Q: What does r2SCAN give for Hf6ZnIn2 (P-62m)?
A: The CIELAB lightness L* is 79, the a* coordinate in CIELAB color space is -4, the colour coordinate b* is 12 and the chroma C* is 12.

Task: estimate the r2SCAN result for Zr4PdZn3 (P4/mmm).
Answer: CIELAB lightness L* 80, a* coordinate in CIELAB color space -2, colour coordinate b* 6 and chroma C* 6

Q: What does r2SCAN give for AgGa₁₁Sn (No. 12)?
A: The CIELAB lightness L* is 95, the a* coordinate in CIELAB color space is 0.00, the colour coordinate b* is 0.00 and the chroma C* is 0.00.

Q: What does r2SCAN give for Hf₂NbGe₂ (No. 127)?
A: The CIELAB lightness L* is 73, the a* coordinate in CIELAB color space is 1, the colour coordinate b* is 2 and the chroma C* is 2.

Q: What does r2SCAN give for BaCu2Al3 (Cmcm)?
A: The CIELAB lightness L* is 80, the a* coordinate in CIELAB color space is 1, the colour coordinate b* is -1 and the chroma C* is 1.

Q: What does r2SCAN give for Y₂MgPd₃Al₄ (No. 115)?
A: The CIELAB lightness L* is 80, the a* coordinate in CIELAB color space is 6, the colour coordinate b* is 18 and the chroma C* is 19.

Task: estimate the r2SCAN result for Hf₂CuC (No. 63).
Answer: CIELAB lightness L* 74, a* coordinate in CIELAB color space 0.00, colour coordinate b* 7 and chroma C* 7

Q: What does r2SCAN give for RuIr₂ (No. 164)?
A: The CIELAB lightness L* is 90, the a* coordinate in CIELAB color space is 0.00, the colour coordinate b* is 1 and the chroma C* is 1.